* AgCd2GaS4 (I-42m), Cd on Ga's site: r2SCAN with HSE06 band edges number of unpaired electrons in the 0 charge state 1, number of unpaired electrons in the -1 charge state 0.00
* brookite TiO<sub>2</sub>, vanadium-for-Ti substitution: r2SCAN with HSE06 band edges number of unpaired electrons in the +1 charge state 0.00, number of unpaired electrons in the 0 charge state 1, number of unpaired electrons in the -1 charge state 2
* MgIn2S4 (Fd-3m), F on S's site: r2SCAN with HSE06 band edges (remark: further charges may be stable) number of unpaired electrons in the +1 charge state 0.00, number of unpaired electrons in the 0 charge state 1
* Bi2ZnZrO6 (R3), Nb on Zr's site: r2SCAN with HSE06 band edges number of unpaired electrons in the +1 charge state 0.00, number of unpaired electrons in the 0 charge state 1